formula, space group, case, functional, remark, result, experimental value
gallium niobate (GaNbO4), I-4, -, HSE06+BSE, -, electron–hole binding energy of the lowest direct excitonic state 2.526 eV; spectral position of the lowest-energy bright exciton 4.270 eV; 589 nm refractive index with excitonic contributions included 1.680, -
LiN3, C2/m, -, HSE06+BSE, -, electron–hole binding energy of the lowest direct excitonic state 2.645 eV, -
KLu2F7, Cmmm, -, HSE06+BSE, doubtful, electron–hole binding energy of the lowest direct excitonic state 3.686 eV; spectral position of the lowest-energy bright exciton 5.492 eV; 589 nm refractive index with excitonic contributions included 1.538, -
α-cristobalite germanium dioxide, P41212, +3% (110) biaxial strain, HSE06+BSE, -, electron–hole binding energy of the lowest direct excitonic state 0.933 eV; 589 nm refractive index with excitonic contributions included 1.757, unstrained GeO2 (amorphous): refractive index = 1.6 (glass)
KInW2O8, P-3m1, -, G0W0+BSE, -, electron–hole binding energy of the lowest direct excitonic state 2.307 eV; spectral position of the lowest-energy bright exciton 4.752 eV; 589 nm refractive index with excitonic contributions included 1.762, -
scandium phosphate (ScPO4), P2/c, -, HSE06+BSE, -, electron–hole binding energy of the lowest direct excitonic state 0.727 eV; spectral position of the lowest-energy bright exciton 4.993 eV; 589 nm refractive index with excitonic contributions included 2.091, -
RbYSSe, R3m, -, G0W0+BSE, -, electron–hole binding energy of the lowest direct excitonic state 0.538 eV; spectral position of the lowest-energy bright exciton 3.823 eV; 589 nm refractive index with excitonic contributions included 2.332, -
strontium zirconate (SrZrO3), R3c, constrained to the CaZrO3 lattice, HSE06+BSE, -, electron–hole binding energy of the lowest direct excitonic state 0.495 eV; 589 nm refractive index with excitonic contributions included 2.164, -